Calculated properties

| compound | symmetry | case | measured | method | remark | result |
|---|---|---|---|---|---|---|
| Ti4ZnAl5 | P4/m, No. 83 | - | - | r2SCAN meta-GGA | - | states at the Fermi level 0.53 per eV per atom |
| Ca6GaN5 | P63/mcm | interstitial N, in the growth that favours it most | - | r2SCAN with HSE06 band edges | further charges may be stable | formation energy with Fermi level at valence band top (charge -3) 7.37 eV |
| In2Cr2F7 | Cmmm, No. 65 | - | - | r2SCAN+U | - | log moment slope with log volume 0.04 |
| NaAl2S3I | Cm, No. 8 | - | - | DFT-LDA | - | electron effective mass 0.33 m_e |
| Y4Ir3Pd | P4/mmm, No. 123 | - | - | HSE06 hybrid DFT | - | lowest optical phonon at the zone centre (negative if imaginary) 82.23 cm⁻¹ |
| Zn3(AsO4)2 | P21/c | - | Zn3(AsO4)2 (phase not stated): density = 4.913 g/cm³ (288 K) | r2SCAN meta-GGA | - | energy above hull 0.0 meV/atom; cohesive energy 4.06 eV/atom; density 4.93 g/cm³ |
| Ca5PtGa2 | I4/mcm, No. 140 | - | - | r2SCAN meta-GGA | - | unscreened plasma energy of free electrons 2.49 eV; least unscreened plasma energy over polarisations 2.14 eV; lowest plasmon 10.98 eV; plasmonic quality −ε1/ε2 at 633 nm 0.36; sunlight absorbed by an opaque piece 40 %; daylight through a 10 nm film 37 % |
| SrZnSe2 | Pnma, No. 62 | - | - | HSE06 hybrid DFT | - | theoretical least direct gap 2.57 eV; theoretical band gap with spin-orbit coupling 2.49 eV |